Simulation summary

r²SCAN predicts that monoclinic Tb₅As₂O₁₀Cl (C2/m) has a unit cell volume of 524.5 Å³ and a number of atoms in the cell of 36. HSE06 predicts that Li4Ca2Cu6As4S13 (I-42m) has a volume of the conventional unit cell (58 atoms) of 1256 Å³ and a volume per atom of 21.65 Å³. r2SCAN+rVV10 gives hexagonal LaBr (lanthanum monobromide) (P-6m2) a volume of the unit cell (Z = 1) of 57.92 Å³. r²SCAN predicts that NiSbAs (Pmn21) has a volume of the conventional unit cell (Z = 2) of 111.8 Å³ and a volume per atom of 18.64 Å³.